Simulation summary

When Sn₂GeTe₃ in P3̄m1, trigonal is calculated with DFT (PBE), the unit cell volume is 184.2 Å³ and the number of formula units Z is 1.

When TaRhIr₂ intermetallic in P4/mmm, tetragonal is calculated with r2SCAN meta-GGA, the conventional cell volume (4 atoms) is 58.72 Å³.

We ran AM05 on NbMo₃Pd₈ intermetallic in C2/m, monoclinic and found that its unit cell volume (24 atoms) is 351.4 Å³ and its volume per atom is 14.64 Å³.

We ran SOGGA11 on TiV₂C₂N in C2, monoclinic and found that its cell volume is 112.9 Å³, its number of atoms in the cell is 12 and its volume per atom is 9.412 Å³.

When K₄HClBr₂ in P2/m, monoclinic is calculated with PET-MAD-S 1.6 (machine-learned potential), the unit cell volume (8 atoms) is 255.0 Å³.

We ran r2SCAN+rVV10 on Sc₂CCl in P6₃/mmc, hexagonal and found that its unit-cell volume is 124.6 Å³ and its number of atoms in the cell is 8.

When ZrCoGe2 in P4/nmm is calculated with r2SCAN meta-GGA, the unit cell volume is 127.9 Å³, the number of atoms in the cell is 8 and the volume per atom is 15.99 Å³.

We ran DFT-LDA on fcc copper and found that its volume of the conventional unit cell is 43.43 Å³ and its number of atoms in the cell is 4.

We ran MACE-MPA-0 (machine-learned potential) on ZrRuIr2 in P4/mmm and found that its cell volume is 63.28 Å³ and its number of formula units Z is 1.

We ran SevenNet-l3i5 (machine-learned potential) on Cu₆SnGa intermetallic in Pmm2, orthorhombic and found that its unit cell volume (8 atoms) is 107.8 Å³.

We ran HSEsol on Lu₄SnN₂S in P6̄m2, hexagonal and found that its unit cell volume is 138.6 Å³ and its number of atoms in the cell is 8.

When the yttrium nickel silicide YNiSi₃ in Cmmm, orthorhombic is calculated with rVV10, the unit-cell volume (20 atoms) is 334.4 Å³ and the volume per atom is 16.72 Å³.